First-principles data

We ran r2SCAN+rVV10 on titanium disulphide (TiS₂) (R3̄m) and found that its bulk over shear modulus is 1.97, its longitudinal sound speed is 4.65 km/s, its transverse sound speed is 2.56 km/s, its mean sound speed is 2.85 km/s, its Debye temperature is 313 K and its minimum lattice thermal conductivity is 0.74 W/(m K). In the lab, TiS2 (P-3m1) shows a Debye temperature of 234 K (calorimetric, from T^3 term, counting one atom per mole, low-temperature heat capacity).

When MgNi₂IrO₆ (R3) is calculated with r2SCAN+U, the bulk over shear modulus is 2.05, the longitudinal sound speed is 6.33 km/s, the transverse sound speed is 3.44 km/s, the mean sound speed is 3.84 km/s, the Debye temperature is 528 K and the minimum lattice thermal conductivity is 1.6 W/(m K).

We ran r2SCAN+rVV10 on BaPtAl (P4/nmm) (remark: metallic, and in good metals electrons carry most of the heat) and found that its bulk over shear modulus is 1.75, its longitudinal sound speed is 2.28 km/s, its transverse sound speed is 1.30 km/s, its mean sound speed is 1.45 km/s, its Debye temperature is 145 K and its minimum lattice thermal conductivity is 0.31 W/(m K).

When TbPd2Ge2 (I4/mmm) is calculated with r2SCAN (remark: metallic, and in good metals electrons carry most of the heat), the bulk over shear modulus is 3.08, the longitudinal sound speed is 4.35 km/s, the transverse sound speed is 2.07 km/s, the mean sound speed is 2.33 km/s, the Debye temperature is 264 K and the minimum lattice thermal conductivity is 0.68 W/(m K).

When Y₂RuRh₃Si₄ (P4̄m2) is calculated with r2SCAN (remark: metallic, and in good metals electrons carry most of the heat), the bulk over shear modulus is 1.68, the longitudinal sound speed is 6.44 km/s, the transverse sound speed is 3.71 km/s, the mean sound speed is 4.12 km/s, the Debye temperature is 483 K and the minimum lattice thermal conductivity is 1.2 W/(m K).

We ran r2SCAN on ordered CuGaTe₀.₅S₁.₅ (C2) and found that its bulk over shear modulus is 2.12, its longitudinal sound speed is 4.97 km/s, its transverse sound speed is 2.67 km/s, its mean sound speed is 2.98 km/s, its Debye temperature is 324 K and its minimum lattice thermal conductivity is 0.76 W/(m K).

We ran r2SCAN on CaAgAl3 (Cmcm) (remark: metallic, and in good metals electrons carry most of the heat) and found that its bulk over shear modulus is 2.10, its longitudinal sound speed is 5.53 km/s, its transverse sound speed is 2.98 km/s, its mean sound speed is 3.33 km/s, its Debye temperature is 363 K and its minimum lattice thermal conductivity is 0.86 W/(m K).

When Zn₂Ti₂SnO₇ (Cmcm) is calculated with r2SCAN, the bulk over shear modulus is 2.05, the longitudinal sound speed is 4.84 km/s, the transverse sound speed is 2.63 km/s, the mean sound speed is 2.93 km/s, the Debye temperature is 366 K and the minimum lattice thermal conductivity is 0.99 W/(m K).

When Cu₃Sn (R3̄m) is calculated with r2SCAN (remark: metallic, and in good metals electrons carry most of the heat), the bulk over shear modulus is 3.14, the longitudinal sound speed is 4.34 km/s, the transverse sound speed is 2.05 km/s, the mean sound speed is 2.31 km/s, the Debye temperature is 282 K and the minimum lattice thermal conductivity is 0.79 W/(m K).

We ran r2SCAN on Mn₃Ti₃S₈ (R3̄m) (remark: metallic, and in good metals electrons carry most of the heat) and found that its bulk over shear modulus is 2.70, its longitudinal sound speed is 5.81 km/s, its transverse sound speed is 2.89 km/s, its mean sound speed is 3.25 km/s, its Debye temperature is 361 K and its minimum lattice thermal conductivity is 0.90 W/(m K).

When Sc₄MgCo₃ (P4/mmm) is calculated with r2SCAN (remark: metallic, and in good metals electrons carry most of the heat), the bulk over shear modulus is 1.44, the longitudinal sound speed is 5.73 km/s, the transverse sound speed is 3.44 km/s, the mean sound speed is 3.81 km/s, the Debye temperature is 435 K and the minimum lattice thermal conductivity is 1.0 W/(m K).

We ran r2SCAN on Sc₅Mg₄ (I4/mmm) (remark: metallic, and in good metals electrons carry most of the heat) and found that its bulk over shear modulus is 1.70, its longitudinal sound speed is 5.86 km/s, its transverse sound speed is 3.36 km/s, its mean sound speed is 3.73 km/s, its Debye temperature is 386 K and its minimum lattice thermal conductivity is 0.84 W/(m K).

When Sr₂NiAu (Amm2) is calculated with r2SCAN (remark: metallic, and in good metals electrons carry most of the heat), the bulk over shear modulus is 1.88, the longitudinal sound speed is 3.18 km/s, the transverse sound speed is 1.78 km/s, the mean sound speed is 1.98 km/s, the Debye temperature is 195 K and the minimum lattice thermal conductivity is 0.41 W/(m K).

When PrCrTeO₆ (P3̄1c) is calculated with r2SCAN+U, the bulk over shear modulus is 2.25, the longitudinal sound speed is 6.45 km/s, the transverse sound speed is 3.41 km/s, the mean sound speed is 3.81 km/s, the Debye temperature is 479 K and the minimum lattice thermal conductivity is 1.3 W/(m K).

When BaMnS₃ (Pnma) is calculated with r2SCAN, the bulk over shear modulus is 2.43, the longitudinal sound speed is 4.05 km/s, the transverse sound speed is 2.09 km/s, the mean sound speed is 2.34 km/s, the Debye temperature is 246 K and the minimum lattice thermal conductivity is 0.57 W/(m K).

When Sc₃CoSi₃ (C2/m) is calculated with r2SCAN (remark: metallic, and in good metals electrons carry most of the heat), the bulk over shear modulus is 1.42, the longitudinal sound speed is 7.57 km/s, the transverse sound speed is 4.56 km/s, the mean sound speed is 5.05 km/s, the Debye temperature is 589 K and the minimum lattice thermal conductivity is 1.4 W/(m K).

We ran r2SCAN on CaAgAl (Pnma) (remark: metallic, and in good metals electrons carry most of the heat) and found that its bulk over shear modulus is 2.20, its longitudinal sound speed is 4.62 km/s, its transverse sound speed is 2.46 km/s, its mean sound speed is 2.74 km/s, its Debye temperature is 291 K and its minimum lattice thermal conductivity is 0.67 W/(m K).

When elemental bismuth (Bi) (Cmmm) is calculated with r2SCAN+rVV10 (remark: metallic, and in good metals electrons carry most of the heat), the bulk over shear modulus is 2.24, the longitudinal sound speed is 2.52 km/s, the transverse sound speed is 1.33 km/s, the mean sound speed is 1.49 km/s, the Debye temperature is 137 K and the minimum lattice thermal conductivity is 0.27 W/(m K). Measurements on Bi (R-3m) find a longitudinal speed of sound of 2.18 km/s (polycrystal, 293 K), a transverse speed of sound of 1.1 km/s (293 K, isotropic solid) and a Debye temperature of 119 K (low-temperature value).

We ran r2SCAN on filled skutterudite LaFe4As12 (Im-3) (remark: metallic, and in good metals electrons carry most of the heat) and found that its bulk over shear modulus is 1.25, its longitudinal sound speed is 5.86 km/s, its transverse sound speed is 3.64 km/s, its mean sound speed is 4.01 km/s, its Debye temperature is 466 K and its minimum lattice thermal conductivity is 1.1 W/(m K). In the lab, LaFe4As12 (Im-3) shows a Debye temperature of 373 K (filled skutterudite, calorimetric, Debye term for 16 Fe4As12 atoms, La as Einstein oscillator, specific heat).

When Mn₂Pd₄GaSn (R3̄m) is calculated with r2SCAN (remark: metallic, and in good metals electrons carry most of the heat), the bulk over shear modulus is 3.59, the longitudinal sound speed is 4.52 km/s, the transverse sound speed is 2.04 km/s, the mean sound speed is 2.30 km/s, the Debye temperature is 274 K and the minimum lattice thermal conductivity is 0.77 W/(m K).

We ran r2SCAN on DyCu₄In (F4̄3m) (remark: metallic, and in good metals electrons carry most of the heat) and found that its bulk over shear modulus is 2.00, its longitudinal sound speed is 4.52 km/s, its transverse sound speed is 2.48 km/s, its mean sound speed is 2.76 km/s, its Debye temperature is 331 K and its minimum lattice thermal conductivity is 0.85 W/(m K).

We ran r2SCAN on Y₂Cu₄InGe₃ (P4̄m2) (remark: metallic, and in good metals electrons carry most of the heat) and found that its bulk over shear modulus is 2.09, its longitudinal sound speed is 4.82 km/s, its transverse sound speed is 2.60 km/s, its mean sound speed is 2.90 km/s, its Debye temperature is 333 K and its minimum lattice thermal conductivity is 0.83 W/(m K).

We ran r2SCAN on Sr4SnN4 (P-1) and found that its bulk over shear modulus is 2.20, its longitudinal sound speed is 4.88 km/s, its transverse sound speed is 2.60 km/s, its mean sound speed is 2.90 km/s, its Debye temperature is 322 K and its minimum lattice thermal conductivity is 0.78 W/(m K).

When CaRh₂PdB (P4/mmm) is calculated with r2SCAN (remark: metallic, and in good metals electrons carry most of the heat), the bulk over shear modulus is 2.30, the longitudinal sound speed is 5.52 km/s, the transverse sound speed is 2.90 km/s, the mean sound speed is 3.24 km/s, the Debye temperature is 393 K and the minimum lattice thermal conductivity is 1.0 W/(m K).

We ran r2SCAN+rVV10 on La₅P₄Te (Immm) (remark: metallic, and in good metals electrons carry most of the heat) and found that its bulk over shear modulus is 1.68, its longitudinal sound speed is 4.95 km/s, its transverse sound speed is 2.85 km/s, its mean sound speed is 3.17 km/s, its Debye temperature is 308 K and its minimum lattice thermal conductivity is 0.63 W/(m K).

When Bi₂CoSbO₈ (Cmmm) is calculated with r2SCAN+U (remark: metallic, and in good metals electrons carry most of the heat), the bulk over shear modulus is 2.30, the longitudinal sound speed is 5.74 km/s, the transverse sound speed is 3.01 km/s, the mean sound speed is 3.37 km/s, the Debye temperature is 428 K and the minimum lattice thermal conductivity is 1.2 W/(m K).

We ran r2SCAN on LaRe₂Si₂ (Imma) (remark: metallic, and in good metals electrons carry most of the heat) and found that its bulk over shear modulus is 1.45, its longitudinal sound speed is 5.31 km/s, its transverse sound speed is 3.19 km/s, its mean sound speed is 3.52 km/s, its Debye temperature is 396 K and its minimum lattice thermal conductivity is 0.93 W/(m K).

We ran r2SCAN on SrNi2Ir (R-3m) (remark: metallic, and in good metals electrons carry most of the heat) and found that its bulk over shear modulus is 2.47, its longitudinal sound speed is 4.15 km/s, its transverse sound speed is 2.13 km/s, its mean sound speed is 2.38 km/s, its Debye temperature is 264 K and its minimum lattice thermal conductivity is 0.65 W/(m K).

When GdZnGa (P6₃/mmc) is calculated with r2SCAN (remark: metallic, and in good metals electrons carry most of the heat), the bulk over shear modulus is 1.41, the longitudinal sound speed is 4.34 km/s, the transverse sound speed is 2.62 km/s, the mean sound speed is 2.90 km/s, the Debye temperature is 316 K and the minimum lattice thermal conductivity is 0.71 W/(m K).

When MgPd₅S (P4/mmm) is calculated with r2SCAN (remark: metallic, and in good metals electrons carry most of the heat), the bulk over shear modulus is 3.01, the longitudinal sound speed is 4.84 km/s, the transverse sound speed is 2.32 km/s, the mean sound speed is 2.61 km/s, the Debye temperature is 314 K and the minimum lattice thermal conductivity is 0.86 W/(m K).

When NbP₃O₉ (Cc) is calculated with r2SCAN, the bulk over shear modulus is 1.64, the longitudinal sound speed is 5.09 km/s, the transverse sound speed is 2.95 km/s, the mean sound speed is 3.27 km/s, the Debye temperature is 408 K and the minimum lattice thermal conductivity is 1.1 W/(m K).

We ran r2SCAN on CaCu₄Ga (Cmmm) (remark: metallic, and in good metals electrons carry most of the heat) and found that its bulk over shear modulus is 2.24, its longitudinal sound speed is 4.90 km/s, its transverse sound speed is 2.59 km/s, its mean sound speed is 2.90 km/s, its Debye temperature is 348 K and its minimum lattice thermal conductivity is 0.91 W/(m K).